Computed values

We ran r²SCAN+rVV10 on monoclinic C$_6$H$_5$Cl$_2$N (space group P2$_1$/c) and found that its electron density-of-states effective mass is 7.1 m_e, its conduction band effective density of states N$_c$ at room temperature is 4.7e+20 per cm³, its energy separation to the next conduction band is 0.00 eV, its hole eff. mass is 18 m_e, its valence-band density-of-states effective mass is 13 m_e and its N$_V$ (300 K) is 1.2e+21 per cm³. When 2H-VS2 (space group P63/mmc) is calculated with r²SCAN+rVV10, the electron density-of-states effective mass is 8.2 m_e, the conduction band effective density of states N$_c$ at room temperature is 5.9e+20 per cm³, the splitting between the lowest CB and the next like-spin CB is 0.00 eV, the hole eff. mass is 1.1 m_e, the valence-band density-of-states effective mass is 3.5 m_e and the N$_V$ (300 K) is 1.6e+20 per cm³. We ran r²SCAN+U+rVV10 on monoclinic Al2 Br8 Fe1 (space group C2/m) and found that its electron density-of-states effective mass is 19 m_e, its conduction band effective density of states N$_c$ at room temperature is 2e+21 per cm³, its splitting between the lowest CB and the next like-spin CB is 0.15 eV, its hole eff. mass is 6.3 m_e, its valence-band density-of-states effective mass is 6.3 m_e and its N$_V$ (300 K) is 3.9e+20 per cm³. When cubic Br6 Fr2 Gd1 K1 (space group Fm$\bar{3}$m) is calculated with r²SCAN+rVV10, the electron density-of-states effective mass is 24 m_e, the conduction band effective density of states N$_c$ at room temperature is 2.9e+21 per cm³, the splitting between the lowest CB and the next like-spin CB is 0.05 eV, the energy distance to the bottom of the conduction band of opposite spin is 0.92 eV, the hole eff. mass is 2.4 m_e and the valence-band density-of-states effective mass is 8.2 m_e. When tetragonal Cd1 S4 Sn1 Tl2 (space group I$\bar{4}$2m) is calculated with r²SCAN+rVV10, the electron density-of-states effective mass is 0.48 m_e, the conduction band effective density of states N$_c$ at room temperature is 8.3e+18 per cm³, the energy separation to the next conduction band is 1.33 eV, the hole eff. mass is 0.59 m_e, the valence-band density-of-states effective mass is 0.71 m_e and the N$_V$ (300 K) is 1.5e+19 per cm³. When monoclinic Fe1 La1 N3 (space group C2/m) is calculated with r²SCAN, the electron density-of-states effective mass is 4.3 m_e, the conduction band effective density of states N$_c$ at room temperature is 2.2e+20 per cm³, the splitting between the lowest CB and the next like-spin CB is 0.05 eV, the hole eff. mass is 1.6 m_e, the valence-band density-of-states effective mass is 4.3 m_e and the N$_V$ (300 K) is 2.2e+20 per cm³. We ran r²SCAN+U on tetragonal Fe1 H2 Li1 O6 P2 (space group I$\bar{4}$2d) and found that its electron density-of-states effective mass is 23 m_e, its conduction band effective density of states N$_c$ at room temperature is 2.8e+21 per cm³, its splitting between the lowest CB and the next like-spin CB is 0.00 eV, its hole eff. mass is 11 m_e, its valence-band density-of-states effective mass is 11 m_e and its N$_V$ (300 K) is 8.5e+20 per cm³. We ran r²SCAN on trigonal Ca1 F6 Mg1 Zn1 (space group P$\bar{3}$1c) and found that its electron density-of-states effective mass is 0.57 m_e, its conduction band effective density of states N$_c$ at room temperature is 1.1e+19 per cm³, its energy separation to the next conduction band is 1.26 eV, its hole eff. mass is 20 m_e, its valence-band density-of-states effective mass is 21 m_e and its N$_V$ (300 K) is 2.4e+21 per cm³. When monoclinic C$_{10}$H$_{24}$Cl$_2$GeP$_2$ (space group C2/c) is calculated with r²SCAN+rVV10, the electron density-of-states effective mass is 2.9 m_e, the conduction band effective density of states N$_c$ at room temperature is 1.2e+20 per cm³, the energy separation to the next conduction band is 0.02 eV, the hole eff. mass is 27 m_e, the valence-band density-of-states effective mass is 14 m_e and the N$_V$ (300 K) is 1.3e+21 per cm³. When orthorhombic K1 O6 S1 V1 (space group P2$_1$2$_1$2$_1$) is calculated with r²SCAN, the electron density-of-states effective mass is 9.6 m_e, the conduction band effective density of states N$_c$ at room temperature is 7.5e+20 per cm³, the energy separation to the next conduction band is 0.00 eV, the hole eff. mass is 37 m_e, the valence-band density-of-states effective mass is 27 m_e and the N$_V$ (300 K) is 3.5e+21 per cm³. We ran r²SCAN on orthorhombic Ba2 N3 Ta1 (space group Cmcm) and found that its electron density-of-states effective mass is 0.69 m_e, its conduction band effective density of states N$_c$ at room temperature is 1.5e+19 per cm³, its energy separation to the next conduction band is 0.26 eV, its hole eff. mass is 3.9 m_e, its valence-band density-of-states effective mass is 7.9 m_e and its N$_V$ (300 K) is 5.6e+20 per cm³. When K3AgCo2F9 (space group C2/m) is calculated with r²SCAN+U, the electron density-of-states effective mass is 1.3 m_e, the conduction band effective density of states N$_c$ at room temperature is 3.9e+19 per cm³, the splitting between the lowest CB and the next like-spin CB is 3.41 eV, the hole eff. mass is 12 m_e, the valence-band density-of-states effective mass is 9.6 m_e and the N$_V$ (300 K) is 7.4e+20 per cm³. When tetragonal strontium yttrium tantalate (Sr$_2$YTaO$_6$) (space group I4/m) is calculated with r²SCAN, the electron density-of-states effective mass is 2.9 m_e, the conduction band effective density of states N$_c$ at room temperature is 1.3e+20 per cm³, the energy separation to the next conduction band is 0.00 eV, the hole eff. mass is 3.4 m_e, the valence-band density-of-states effective mass is 19 m_e and the N$_V$ (300 K) is 2.1e+21 per cm³. We ran r²SCAN on Cs2Rb5Au3O2 (space group I4/mmm) and found that its electron density-of-states effective mass is 1.7 m_e, its conduction band effective density of states N$_c$ at room temperature is 5.8e+19 per cm³, its energy separation to the next conduction band is 0.38 eV, its hole eff. mass is 1.7 m_e, its valence-band density-of-states effective mass is 6.4 m_e and its N$_V$ (300 K) is 4e+20 per cm³. We ran r²SCAN+rVV10 on C7H5FeNO5 (space group P21/c) and found that its electron density-of-states effective mass is 5.0 m_e, its conduction band effective density of states N$_c$ at room temperature is 2.8e+20 per cm³, its splitting between the lowest CB and the next like-spin CB is 0.00 eV, its energy distance to the bottom of the conduction band of opposite spin is 0.23 eV, its hole eff. mass is 18 m_e and its valence-band density-of-states effective mass is 9.7 m_e. We ran r²SCAN+U on rhombohedral Fe3 Li3 Ni1 O8 (space group R$\bar{3}$m) and found that its electron density-of-states effective mass is 2.6 m_e, its conduction band effective density of states N$_c$ at room temperature is 1e+20 per cm³, its splitting between the lowest CB and the next like-spin CB is 0.32 eV, its hole eff. mass is 3.0 m_e, its valence-band density-of-states effective mass is 6.4 m_e and its N$_V$ (300 K) is 4.1e+20 per cm³. We ran r²SCAN on Be2Ge2As3P (space group C2) and found that its electron density-of-states effective mass is 0.57 m_e, its conduction band effective density of states N$_c$ at room temperature is 1.1e+19 per cm³, its energy separation to the next conduction band is 0.01 eV, its hole eff. mass is 0.33 m_e, its valence-band density-of-states effective mass is 0.66 m_e and its N$_V$ (300 K) is 1.3e+19 per cm³. When monoclinic Nb4 O15 Sr3 Ti1 (space group Pc) is calculated with r²SCAN, the electron density-of-states effective mass is 1.8 m_e, the conduction band effective density of states N$_c$ at room temperature is 5.9e+19 per cm³, the energy separation to the next conduction band is 0.00 eV, the hole eff. mass is 3.9 m_e, the valence-band density-of-states effective mass is 6.6 m_e and the N$_V$ (300 K) is 4.3e+20 per cm³. We ran r²SCAN+U on monoclinic Cl8 Cs2 Tl1 U1 (space group P2/m) and found that its electron density-of-states effective mass is 12 m_e, its conduction band effective density of states N$_c$ at room temperature is 1e+21 per cm³, its splitting between the lowest CB and the next like-spin CB is 0.00 eV, its energy distance to the bottom of the conduction band of opposite spin is 0.45 eV, its hole eff. mass is 4.3 m_e and its valence-band density-of-states effective mass is 5.5 m_e. When C4H12ORe (space group C2/c) is calculated with r²SCAN+rVV10, the electron density-of-states effective mass is 18 m_e, the conduction band effective density of states N$_c$ at room temperature is 1.9e+21 per cm³, the splitting between the lowest CB and the next like-spin CB is 0.00 eV, the hole eff. mass is 24 m_e, the valence-band density-of-states effective mass is 14 m_e and the N$_V$ (300 K) is 1.3e+21 per cm³. We ran r²SCAN on rhombohedral Bi1 Dy1 O6 Sr2 (space group R$\bar{3}$) and found that its electron density-of-states effective mass is 1.3 m_e, its conduction band effective density of states N$_c$ at room temperature is 3.9e+19 per cm³ and its energy separation to the next conduction band is 3.14 eV. We ran r²SCAN+rVV10 on monoclinic Eu1 K2 Se5 Si1 (space group P2$_1$/c) and found that its electron density-of-states effective mass is 2.1 m_e, its conduction band effective density of states N$_c$ at room temperature is 7.9e+19 per cm³, its splitting between the lowest CB and the next like-spin CB is 0.00 eV, its energy distance to the bottom of the conduction band of opposite spin is 0.03 eV, its valence-band density-of-states effective mass is 26 m_e and its N$_V$ (300 K) is 3.3e+21 per cm³. When orthorhombic Br5 Li1 Pb1 Rb2 (space group Cmc2$_1$) is calculated with r²SCAN+rVV10, the electron density-of-states effective mass is 2.0 m_e, the conduction band effective density of states N$_c$ at room temperature is 7.3e+19 per cm³, the energy separation to the next conduction band is 0.00 eV, the hole eff. mass is 1.6 m_e, the valence-band density-of-states effective mass is 2.6 m_e and the N$_V$ (300 K) is 1.1e+20 per cm³. When triclinic C$_{15}$H$_{13}$Cl$_2$NO$_2$ (space group P$\bar{1}$) is calculated with r²SCAN+rVV10, the electron density-of-states effective mass is 2.6 m_e, the conduction band effective density of states N$_c$ at room temperature is 1e+20 per cm³, the energy separation to the next conduction band is 0.19 eV, the hole eff. mass is 38 m_e, the valence-band density-of-states effective mass is 12 m_e and the N$_V$ (300 K) is 1.1e+21 per cm³. We ran r²SCAN+U on orthorhombic Ge1 O4 V1 (space group Cmmm) and found that its electron density-of-states effective mass is 20 m_e, its conduction band effective density of states N$_c$ at room temperature is 2.3e+21 per cm³, its splitting between the lowest CB and the next like-spin CB is 0.06 eV, its hole eff. mass is 4.1 m_e, its valence-band density-of-states effective mass is 15 m_e and its N$_V$ (300 K) is 1.4e+21 per cm³. We ran r²SCAN+rVV10 on monoclinic C$_{20}$H$_{28}$MgNa$_2$O$_{26}$ (space group C2/m) and found that its electron density-of-states effective mass is 7.0 m_e, its conduction band effective density of states N$_c$ at room temperature is 4.6e+20 per cm³, its energy separation to the next conduction band is 0.34 eV, its hole eff. mass is 4.5 m_e, its valence-band density-of-states effective mass is 8.3 m_e and its N$_V$ (300 K) is 6e+20 per cm³. We ran r²SCAN+rVV10 on monoclinic Li2 Np1 Rb2 Se4 (space group C2/m) and found that its electron density-of-states effective mass is 10 m_e, its conduction band effective density of states N$_c$ at room temperature is 8.4e+20 per cm³, its splitting between the lowest CB and the next like-spin CB is 0.00 eV, its hole eff. mass is 2.4 m_e, its valence-band density-of-states effective mass is 2.6 m_e and its N$_V$ (300 K) is 1e+20 per cm³. We ran r²SCAN on monoclinic Er1 O2 Te1 Y1 (space group P2$_1$/m) and found that its electron density-of-states effective mass is 1.1 m_e, its conduction band effective density of states N$_c$ at room temperature is 2.9e+19 per cm³, its energy separation to the next conduction band is 0.00 eV, its hole eff. mass is 0.57 m_e, its valence-band density-of-states effective mass is 2.1 m_e and its N$_V$ (300 K) is 7.6e+19 per cm³. When orthorhombic Cs1 S5 Sc1 U1 (space group Cmcm) is calculated with r²SCAN+rVV10, the electron density-of-states effective mass is 6.2 m_e, the conduction band effective density of states N$_c$ at room temperature is 3.8e+20 per cm³, the splitting between the lowest CB and the next like-spin CB is 0.03 eV, the hole eff. mass is 4.0 m_e, the valence-band density-of-states effective mass is 5.5 m_e and the N$_V$ (300 K) is 3.3e+20 per cm³. When triclinic Br8 Co1 Fe2 Rb1 (space group P1) is calculated with r²SCAN+U+rVV10, the electron density-of-states effective mass is 7.9 m_e, the conduction band effective density of states N$_c$ at room temperature is 5.6e+20 per cm³, the splitting between the lowest CB and the next like-spin CB is 0.05 eV, the energy distance to the bottom of the conduction band of opposite spin is 1.11 eV, the hole eff. mass is 9.0 m_e and the valence-band density-of-states effective mass is 7.9 m_e. We ran r²SCAN on monoclinic O6 Pu1 Rb2 Tl3 (space group C2/m) and found that its electron density-of-states effective mass is 1.8 m_e, its conduction band effective density of states N$_c$ at room temperature is 5.9e+19 per cm³, its splitting between the lowest CB and the next like-spin CB is 0.03 eV, its energy distance to the bottom of the conduction band of opposite spin is 0.13 eV, its hole eff. mass is 1.2 m_e and its valence-band density-of-states effective mass is 1.2 m_e. When triclinic C$_{16}$H$_{11}$ClN$_2$O$_4$ (space group P$\bar{1}$) is calculated with r²SCAN+rVV10, the electron density-of-states effective mass is 15 m_e, the conduction band effective density of states N$_c$ at room temperature is 1.4e+21 per cm³, the energy separation to the next conduction band is 0.01 eV, the hole eff. mass is 9.4 m_e, the valence-band density-of-states effective mass is 9.1 m_e and the N$_V$ (300 K) is 6.9e+20 per cm³.